Calculated properties

r2SCAN gives orthorhombic KVWO<sub>6</sub> in P2<sub>1</sub>2<sub>1</sub>2<sub>1</sub> an electronic part of the relative permittivity at the r²SCAN level of 4.66. r2SCAN gives CaCd4O5 in P-6m2 an electronic part of the relative permittivity at the r²SCAN level of 5.01. r2SCAN predicts that tetragonal Tl<sub>4</sub>TiO<sub>4</sub> in P4<sub>2</sub>/n has an electronic part of the relative permittivity at the r²SCAN level of 5.82. r2SCAN gives BeAl2SiN4 in I-42m an electronic part of the relative permittivity at the r²SCAN level of 4.26. r2SCAN predicts that pyrochlore Lu<sub>2</sub>Ti<sub>2</sub>O<sub>7</sub> has an electronic part of the relative permittivity at the r²SCAN level of 5.47. r2SCAN gives rhombohedral InPF<sub>6</sub> in R-3 an electronic part of the relative permittivity at the r²SCAN level of 2.48. r2SCAN predicts that monoclinic TaNb<sub>2</sub>TeIBr<sub>3</sub>Cl<sub>3</sub> in Cm has an electronic part of the relative permittivity at the r²SCAN level of 6.15. r2SCAN predicts that CaC2-type BaO<sub>2</sub> has an electronic part of the relative permittivity at the r²SCAN level of 3.36.